SnBiGeO5 [#34] / r2SCAN+rVV10 / density 7.76 g/cm3 / ΔE vs. competing phases 107 meV/atom / cohesive energy (E_coh) 4.68 eV atom⁻¹